Computed values

Within r²SCAN, tetragonal Rh₃Zn₂Sn (P4/mmm) is found to have an E_f of -0.47 eV/atom.

Within GGA-PBEsol, LaSc2AlN4 (R3m) is found to have a D(E) averaged from about 0.2 eV below to about 0.2 eV above EF of 0.057 states/eV per atom, a polycrystalline shear modulus in the Voigt-Reuss-Hill approximation of 96.59 GPa, a modulus of elasticity (Hill average) of 246.4 GPa, a single-crystal elastic constant C11 of 293.1 GPa, a single-crystal elastic constant C12 of 125.7 GPa and a single-crystal elastic constant C13 of 102.6 GPa.

CsTlCl2 (Fm-3m) was studied in r²SCAN, where its atomic volume equals 32.0 Å3/atom.

hexagonal InVSe₂ (P-6m2) was studied in r²SCAN, where its atomic volume equals 21.8 Å3/atom.

Within HSE, monoclinic SrLa₂TeO₇ (P2₁/c) is found to have a theoretical VBM–CBM gap of 4.82 eV.

Within HSE06+BSE, Mg3P2O8 (Cmce) (+2% biaxial strain in the (001) plane, other dimensions held) is found to have a ground-state direct-exciton binding energy of 0.871 eV and a refractive index at λ = 589 nm from the Bethe–Salpeter equation of 1.708. Experimentally, unstrained Mg3P2O8 (farringtonite, P21/c) has a refractive index of 1.544 (at 589 nm, middle principal value, natural mineral).

Within r²SCAN, tetragonal Sr₅Ag₂O₈ (I4/mmm) is found to have an in-plane (ab) hole effective mass of 4.0 mₑ and a hole effective mass along [001] of 2.9 mₑ.

Ti3C2 MXene (P63/mmc) was studied in r²SCAN, where its interband ε2 at 3 eV equals 13 and its interband ε2 at 5 eV equals 10.